First-principles data

CuRuO3F (P-1) by r2SCAN shifted to the HSE06 gap → long-wavelength refractive index 2.75, electronic dielectric constant 7.57, real part of the complex refractive index at 589 nm 3.25, birefringence Δn at long wavelengths 0.399, optical anisotropy Δn (589 nm) 0.587, threshold energy for direct absorption of 1 per micrometer 2.28 eV
K2SnTe3 (Cmce) by r2SCAN+rVV10 shifted to the HSE06 gap → long-wavelength refractive index 2.70, electronic dielectric constant 7.27, real part of the complex refractive index at 589 nm 3.71, birefringence Δn at long wavelengths 0.239, optical anisotropy Δn (589 nm) 0.250, threshold energy for direct absorption of 1 per micrometer 2.06 eV